Calculated properties

Task: estimate the r2SCAN+rVV10 result for B-V2O5 (C2/c).
Answer: volume of the conventional unit cell (Z = 4) 281.7 Å³

Task: estimate the PET-OMat-S (machine-learned potential) result for orthorhombic ZrNiIr (Imma).
Answer: unit-cell volume 185.6 Å³ and number of formula units Z 4

Task: estimate the r²SCAN result for K3AsS4 (R3c).
Answer: unit-cell volume (hexagonal axes) 1352 Å³ and number of atoms in the cell 48

Task: estimate the r²SCAN result for trigonal In4Pb (P-3m1).
Answer: cell volume V (5 atoms) 137.7 Å³ and volume per atom 27.55 Å³

Task: estimate the rVV10 result for monoclinic PbSbTe3 (P2_1/m).
Answer: unit cell volume 346.8 Å³, number of formula units Z 2 and volume per atom 34.68 Å³

Q: What does PBE give for tetragonal Na3Li2Bi4 (I4/mmm)?
A: The volume of the conventional unit cell (18 atoms) is 476.5 Å³.

Q: What does PET-OMat-S (machine-learned potential) give for orthorhombic W3MoRu2 (Cmmm)?
A: The unit cell volume is 185.1 Å³ and the number of formula units Z is 2.

Task: estimate the PET-OMAD-S+D3(BJ) (machine-learned potential) result for C2H18CdN2O12S2 (P-1).
Answer: volume of the unit cell 321.7 Å³ and number of formula units Z 1